DFT results

formula	symmetry	system	method	remark	result
GdTeCl	P4/nmm	-	r2SCAN+rVV10	-	modulus of the Gd atomic spin moment with SO coupling 6.99 μ_B
bixbyite In2O3	-	boron-on-indium substitution, defect on 24d at 0.28, 0, 0.25, under the growth conditions where it forms most easily	r2SCAN with HSE06 band edges	-	defect formation energy E^f for a mid-gap Fermi level 2.69 eV
SrAg2FeF8	P2/m	-	r2SCAN+U	-	net spin moment 0.00 μB per atom
Ca2RhAu	P4/mmm	-	r2SCAN	-	wavelength of the dip in reflectivity 530 nm; reflectance at the dip 57 %
CsTlBr4	P212121	-	r2SCAN and r2SCAN+rVV10	signs depend on the cell's orientation	r52^ion 3.19 pm/V; r63^ion 1.08 pm/V; r41^ion 0.77 pm/V
TaCr	P63/mmc	-	r2SCAN	-	occupation n_5d per Ta atom 4.0; occupied Ta 5d band centre relative to E_F -2.35 eV; occupation n_3d per Cr atom 5.2; occupied Cr 3d band centre relative to E_F -2.01 eV
double perovskite LiLa2OsO6	-	-	r2SCAN	-	bulk modulus B 106 GPa
CoNi9Ga2	P4/mmm	-	r2SCAN	-	Co 3d contribution to N(E_F) in states per eV per Co atom 0.99; Ni 3d contribution to N(E_F) in states per eV per Ni atom 0.60; Ga 4s contribution to N(E_F) in states per eV per Ga atom 0.056; Ga 4p contribution to N(E_F) in states per eV per Ga atom 0.14
dolomite-type SrSn(BO3)2	R-3	-	r2SCAN	-	electron effective mass m_n* (density of states) 0.67 m₀; effective density of states at the conduction band edge at 300 K 1.4e+19 cm⁻³; CB1–CB2 separation 2.62 eV; effective mass of holes 3.8 m₀; hole density-of-states effective mass 9.1 m₀; 300 K effective density of valence-band states N_V 6.8e+20 cm⁻³
C12H10CuN2O8	P-1	-	r2SCAN+rVV10	-	minimum H–O interatomic distance 0.98 Å; minimum H–C interatomic distance 1.08 Å; minimum C–O interatomic distance 1.24 Å; minimum N–C interatomic distance 1.33 Å; minimum Cu–O interatomic distance 1.90 Å
KSrB5O9	P21/c	-	r2SCAN	-	bulk modulus B 48 GPa
NiPdSi2	Pmc21	-	r2SCAN	-	average volume per atom 13.3 Å3/atom
CdS	R3m	at a temperature of 300 K	r2SCAN+rVV10	-	median mean free path (MFP) of heat-conducting phonons 100 nm; thermal-conductivity-weighted median phonon group velocity 1.7 km/s; median heat-carrier lifetime 48 ps
Cr2Mn	Cmcm	(010) in-plane biaxial strain of -0.8%	r2SCAN	-	lattice parameter a 2.785 Å; unit-cell edge length b 11.96 Å; unit-cell parameter c 3.944 Å; density 8.037 g/cm^3; avg. NN distance r_NN 2.401 Å; shortest center-to-vertex distance in the Mn coordination polyhedron 2.414 Å
In3GaP3As	Cm	in the In3GaP3Sb lattice	MACE-MPA-0 (machine-learned potential)	-	softest optical mode frequency at q = 0 (negative if unstable) 58.93 cm⁻¹
W2Mo5	R-3m	-	r2SCAN	-	mean imaginary dielectric constant ε₂ due to interband transitions at wavelengths of 800 to 2500 nm 21
Bi-I	-	(10-10) in-plane biaxial strain of -2%	HSE06	-	mean density of states in a window of roughly ±0.2 eV centred on E_F 0.045 states/eV per atom
Tl2CrF6	P-3m1	-	r2SCAN+U	-	E_hull 49 meV atom⁻¹; density 6.74 g/cm^3; E_form (SOC) -2.400 eV/atom
monoclinic MgV2O6(201) on a cubic HfO2(111) substrate	-	-	r2SCAN+rVV10 with HSE06 band edges	-	valence-band offset (MgV2O6 minus HfO2) -1.00 eV; conduction-band offset (MgV2O6 minus HfO2) -2.45 eV
Sr4AlRuO8	Cmmm	-	r2SCAN	-	C11 244 GPa; C12 84.6 GPa; C13 67.9 GPa; C22 250 GPa; C23 84.2 GPa; C33 243 GPa
IrSeSO8	Cm	-	rev-vdW-DF2	-	R(589 nm) 15.05 %; index of refraction at 589 nm 2.149; extinction coefficient at 589 nm 0.449; index of refraction at 193 nm 1.870; extinction coefficient at 193 nm 0.953
RbLiSrI4	P21/m	-	r2SCAN+rVV10	-	occupation n_4p per Rb atom 6.0; Rb 4p-band center vs. VBM (occupied states) -10.08 eV; occupation n_5p per I atom 5.7; I 5p-band center vs. VBM (occupied states) -1.27 eV
Fe2Ni9Ga	P4/mmm	-	r2SCAN	-	C11 293 GPa; C12 166 GPa; C13 166 GPa; C33 290 GPa; C44 143 GPa; C66 146 GPa
glassy Al2O3–MgO–La2O3 (63 mol% Al2O3, 31.9 mol% MgO, 5 mol% La2O3)	-	-	r2SCAN+rVV10	a learned potential made the glass	harmonic heat capacity at 500 K 0.912 J g⁻¹ K⁻¹; harmonic heat capacity at 600 K 0.957 J g⁻¹ K⁻¹